First-principles data

Crystal & Space group & Method & Result \\
\hline
W3Ru2Ni & #123 & PET-OMat-S (machine-learned potential) & unit cell volume 86.95 Å³; number of atoms in the cell 6 \\
Hf2RuPdP2 & #25 & HSE06 & unit cell volume 104.2 Å³; number of atoms in the cell 6 \\
ordered GaP0.75As0.25 & #25 & GFN1-xTB (tight binding) & unit cell volume 182.7 Å³; number of atoms in the cell 8 \\
MgZn2Te3 & Cc & r2SCAN & unit cell volume (Z = 4) 726.2 Å³ \\
TaRhPt2 & #59 & PBE & unit cell volume 124.1 Å³; number of formula units Z 2 \\
PbSi2CGe2 & #8 & PBE & unit cell volume 239.9 Å³; number of atoms in the cell 12 \\
TiSnO4 & I41md & r2SCAN & unit cell volume (Z = 4) 270.5 Å³ \\
Ag4CuNiSn2 & #6 & MACE-MPA-0 (machine-learned potential) & unit cell volume 139.9 Å³; number of formula units Z 1 \\
barium hexafluoropalladate(IV) & #225 & r2SCAN & unit cell volume (Z = 4) 716.9 Å³ \\
Mg3Zn2Se5 & #119 & HSE06 & unit cell volume 501.0 Å³; number of formula units Z 2 \\
Co3Ag3Sn2 & R3m & PBE & unit cell volume (hexagonal axes, Z = 3) 401.1 Å³ \\
ZnTe & F-43m & WC & unit cell volume (Z = 4) 224.5 Å³ \\